compound	space group	case	measured	theory	result
hydrophilite (CaCl2)	-	temperature: 300	thermal conductivity = 0.04 W/(cm K)	Boltzmann equation in r2SCAN+rVV10	mean lattice thermal conductivity at 300 K by the Boltzmann equation in r2SCAN 2.55 W/(m K)
B2CsO6Ta	R-3m, rhombohedral	temperature: 300	-	Boltzmann equation in r2SCAN	mean lattice thermal conductivity at 300 K by the Boltzmann equation in r2SCAN 1.75 W/(m K)
As2Li2O8Th5	I4/mmm, tetragonal	temperature: 300	-	Boltzmann equation in r2SCAN	mean lattice thermal conductivity at 300 K by the Boltzmann equation in r2SCAN 7.69 W/(m K); lattice thermal conductivity in r2SCAN at 300 K in the worst direction 3.04 W/(m K); ratio of the lattice thermal conductivity in r2SCAN at 300 K in the best direction to that in the worst 3.3; mean width of the phonons, as a share of their frequency, in r2SCAN at 300 K 1.6 %; share of the lattice thermal conductivity that is tunnelling between modes at 300 K by the Boltzmann equation in r2SCAN 5 %
GePbS4Sr	Ama2, orthorhombic	temperature: 300	-	Boltzmann equation in r2SCAN	mean lattice thermal conductivity at 300 K by the Boltzmann equation in r2SCAN 0.42 W/(m K)
AlF4Li	C2/c, monoclinic	temperature: 300	-	Boltzmann equation in r2SCAN	mean lattice thermal conductivity at 300 K by the Boltzmann equation in r2SCAN 6.34 W/(m K)
Ag2Cs2S4Ti	P42/mcm, tetragonal	-	-	Boltzmann equation in r2SCAN+rVV10	mean lattice thermal conductivity at 300 K by the Boltzmann equation in r2SCAN 0.97 W/(m K)
HfN2SeZr	P-6m2, hexagonal	temperature: 300	-	Boltzmann equation in r2SCAN	mean lattice thermal conductivity at 300 K by the Boltzmann equation in r2SCAN 12.50 W/(m K); lattice thermal conductivity in r2SCAN at 300 K in the worst direction 3.54 W/(m K); ratio of the lattice thermal conductivity in r2SCAN at 300 K in the best direction to that in the worst 4.8; mean width of the phonons, as a share of their frequency, in r2SCAN at 300 K 0.7 %; share of the lattice thermal conductivity that is tunnelling between modes at 300 K by the Boltzmann equation in r2SCAN 1 %
N6RaUV2	P4/mmm, tetragonal	temperature: 300	-	Boltzmann equation in r2SCAN	mean lattice thermal conductivity at 300 K by the Boltzmann equation in r2SCAN 5.34 W/(m K)
delafossite CoCuO2	-	temperature: 300	-	Boltzmann equation in r2SCAN	mean lattice thermal conductivity at 300 K by the Boltzmann equation in r2SCAN 110.43 W/(m K)